Computed values

chalcopyrite magnesium germanium arsenide, antisite Ge on the As sublattice by DD-RSH-CAM → emission linewidth at 300 K for electron capture by the 0 charge state 0.27 eV